C15H16O4S [P-1] was studied in r2SCAN+rVV10, where its CBM effective mass equals 14.00 mₑ. AlNi<sub>3</sub>Ca<sub>2</sub>Ge<sub>4</sub> [P-4m2] was studied in DFT-r2SCAN, where its imaginary part of the interband dielectric function at 0.5 eV equals 71, its imaginary part of the interband dielectric function at 0.75 eV equals 34, its imaginary part of the interband dielectric function at 1 eV equals 30, its imaginary part of the interband dielectric function at 1.25 eV equals 20, its imaginary part of the interband dielectric function at 1.5 eV equals 13 and its imaginary part of the interband dielectric function at 2 eV equals 10. Ba5Sb2Te [Cmcm] was studied in r2SCAN+rVV10, where its bulk modulus B<sub>0</sub> equals 28 GPa. Within r2SCAN+rVV10, C<sub>4</sub>H<sub>4</sub>N<sub>2</sub> [P2<sub>1</sub>/c] is found to have a splitting of the top two valence bands of 0.19 eV. Bi<sub>4</sub>Po<sub>3</sub>S<sub>3</sub> [R3m] was studied in r2SCAN+rVV10 shifted to the HSE06 gap, where its computed onset energy in excess of the band gap E<sub>g</sub> equals 0.08 eV, its photon energy hν at the 10 per micron onset of direct absorption equals 1.32 eV, its direct contribution to the absorption coefficient at 589 nm equals 58 per μm and its limiting efficiency of a 0.5-micrometre-thick solar cell based on the direct absorption spectrum equals 12.1 %. VTaP2 [Imm2] (on the lattice of VMoP2) was studied in LDA+SOC, where its electronic DOS in a window of about ±0.2 eV centered on the Fermi energy equals 0.208 states/eV per atom and its average v<sub>F</sub> equals 2.631 10⁵ m/s. PtNi<sub>4</sub>Ti [F-43m] was studied in EAM (force field), where its lowest ω<sub>opt</sub>(Γ) (< 0 if imaginary) equals 67.60 1/cm. Within DFT-r2SCAN, AuSO<sub>4</sub> (gold(II) sulfate) [C2/c] is found to have an electron DOS effective mass of 16 mₑ, an effective density of states in the conduction band at room temperature of 1.6e+21 per cm³, a splitting between the lowest CB and the next like-spin CB of 1.99 eV, a hole effective mass m<sub>p</sub>* of 9.5 mₑ, a DOS effective mass m*<sub>DOS</sub> (holes) of 11 mₑ and a N<sub>v</sub> at room temperature of 9.6e+20 per cm³. Within r2SCAN shifted to the HSE06 gap, SrThP<sub>2</sub>O<sub>8</sub> [C2] is found to have a 589 nm index of refraction with vibration direction approximately normal to (100) of 1.68, a b-axis refractive index at 589 nm of 1.71 and a refractive index at 589 nm at 4° to the c axis of 1.73. BaGeIrO<sub>6</sub> [P312] was studied in DFT-r2SCAN, where its m<sub>h</sub>* (ab plane) equals 6.7 mₑ and its hole effective mass along [001] equals 23 mₑ. Within DFT-r2SCAN, Ga<sub>2</sub>Si<sub>2</sub>O<sub>7</sub> [P2<sub>1</sub>/c] (at 300 K) is found to have a grain-interior phonon thermal conductivity parallel to a at 100 nm grain size of 5.7 W/(m K), a κ<sub>L</sub> ∥ b (within one 100 nm grain) of 5.6 W/(m K) and an intragrain lattice thermal conductivity along c for a grain size of 100 nm of 5.3 W/(m K). Within HSE06 with spin–orbit coupling, p-type carriers in CdTl<sub>2</sub>GeTe<sub>4</sub> [I-42m] is found to have a thermoelectric power at room temperature and a carrier density of 1e+18 cm⁻³ of 419 μV K⁻¹, a thermoelectric power at room temperature and a carrier density of 1e+19 cm⁻³ of 226 μV K⁻¹, a thermoelectric power at room temperature and a carrier density of 1e+20 cm⁻³ of 71 μV K⁻¹ and a thermoelectric power at room temperature and a carrier density of 1e+21 cm⁻³ of 29 μV K⁻¹. Within r2SCAN+U, WU<sub>3</sub>Cs<sub>2</sub>O<sub>12</sub> [C2/m] is found to have a magnetic moment per atom of 0.00 μ_B/atom. GeB<sub>2</sub>O<sub>5</sub> [P1] was studied in r2SCAN+rVV10, where its E<sub>hull</sub> equals 125 meV atom⁻¹, its cohesive energy per atom equals 6.07 eV/atom and its density ρ equals 2.87 g cm⁻³. Within DFT-r2SCAN, Ni<sub>5</sub>YB<sub>2</sub> [Immm] is found to have an energy width ΔE of the hyperbolic window of 0.00 eV and a mean imaginary part of the interband dielectric function from 800 to 2500 nm of 43. Mo<sub>2</sub>TiSi<sub>2</sub>C<sub>5</sub> [P3m1] was studied in DFT (LDA), where its computed band gap equals 0.00 eV. AuCu<sub>2</sub>Ge [Pnma] was studied in DFT-r2SCAN, where its D(E<sub>F</sub>) equals 0.26 per eV per atom. Sn<sub>4</sub>SrSe<sub>5</sub> [Immm] was studied in DFT-r2SCAN, where its a-axis lattice constant equals 4.304 angstrom, its length of lattice vector b equals 6.077 angstrom, its c-axis length equals 21.55 angstrom, its density ρ equals 5.642 g cm⁻³, its mean NN distance equals 3.017 angstrom and its mean separation ⟨d⟩ between selenium and its 6 closest neighbors equals 3.043 angstrom. Within DFT-HSE06, Zn4SiS6 [Cc] is found to have a computed minimum direct band gap of 2.86 eV and a computed band gap with SOC of 2.85 eV. Within DFT-r2SCAN, AlZnLiF<sub>6</sub> [P-31c] is found to have an Al–F nearest-neighbor distance of 1.81 angstrom, a Zn–F nearest-neighbor distance of 2.03 angstrom and a Li–F nearest-neighbor distance of 2.12 angstrom. C<sub>14</sub>H<sub>10</sub>BrN<sub>3</sub> [Cc] was studied in r2SCAN+rVV10, where its E<sub>hull</sub> equals 311 meV atom⁻¹, its cohesive energy per atom equals 5.18 eV/atom and its density ρ equals 1.66 g cm⁻³. Within DFT-HSE06, LiRh [P-6m2] is found to have a volume of 12.9 Å^3/atom. YPSe<sub>3</sub>S [P-1] (at 300 K) was studied in r2SCAN+rVV10, where its 3rd-order/2nd-order force ratio in percent for thermal displacements with classical statistics equals 17, its percentage of the inverse lifetime of heat-carrying phonons due to four-phonon collisions equals 8 and its percentage of κ<sub>lat</sub> carried by phonon coherences equals 5. GaCuSeS [Cc] was studied in r2SCAN with spin–orbit coupling (remark: The undoped crystal's own electrons and holes change the coefficient by 10 μV/K or more up to 10¹⁸ per cm³ at 900 K, and the second set's often at heavier doping and lower temperature too. Those values hang on the gap, and on giving electrons and holes the same relaxation time. r2SCAN usually makes a gap too narrow. HSE06 gives these bands a gap of 1.72 eV), where its ratio of electrical conductivity to relaxation time at 600 K without doping equals 0.00061 ×10¹⁸ per Ω m s and its ratio of electrical conductivity to relaxation time at 900 K without doping equals 0.023 ×10¹⁸ per Ω m s. Within DFT-r2SCAN, Be<sub>2</sub>Pd<sub>3</sub>Ca [P6/mmm] is found to have a volume of 15.0 Å^3/atom. Pb<sub>2</sub>ZnMg<sub>3</sub>S<sub>4</sub>Se<sub>2</sub> [P1] (+1.5% biaxial strain in the (001) plane) was studied in DFT-r2SCAN, where its CBM effective mass equals 0.60 mₑ. Cu3Al2Se6 [I-42d] was studied in DFT-r2SCAN, where its bulk modulus B<sub>0</sub> equals 45 GPa. TaCrLaCaO<sub>6</sub> [Pc] was studied in r2SCAN+U and HSE06, where its ε<sub>inf</sub> equals 4.39, its ionic dielectric constant equals 18.0, its optical index n equals 2.10, its double refraction equals 0.027, its optical reflectivity at photon energies below E<sub>g</sub> equals 0.125 and its electronic contribution to the polarizability equals 16.3 Å³ per formula unit. Mg5Ga2 [Ibam] was studied in DFT (LDA), where its bulk modulus B<sub>0</sub> equals 51 GPa. Within r2SCAN+rVV10, Bi<sub>2</sub>Mg<sub>2</sub>Yb [P-3m1] is found to have an EFG V<sub>zz</sub> (Mg) of -0.06 ×10²¹ V/m², an EFG asymmetry parameter η at the Mg site of 0.00, an unsigned quadrupole coupling constant (QCC) of Mg of 0.273 MHz, a frequency of the uppermost Mg NQR line of 0.082 MHz, an EFG V<sub>zz</sub> (Bi) of 5.00 ×10²¹ V/m² and an EFG asymmetry parameter η at the Bi site of 0.00. HgAgRbCl<sub>4</sub> [P2<sub>1</sub>/m] was studied in r2SCAN+rVV10, where its Cl 3p orbital occupancy per atom equals 5.6 and its DOS-weighted average of E − E<sub>VBM</sub> over occupied Cl 3p states equals -2.52 eV. CsH<sub>2</sub>N [Cm] (+1% biaxial strain in the (100) plane) was studied in vdW-DF2 (remark: without LO-TO splitting), where its highest phonon wavenumber at q = 0 (without LO–TO splitting) equals 3294 1/cm.